PET-OMat-S (machine-learned potential) gives Y<sub>2</sub>ZnN (Cmcm) a conventional cell volume (Z = 4) of 304.0 Å³ and a volume per atom of 19.00 Å³.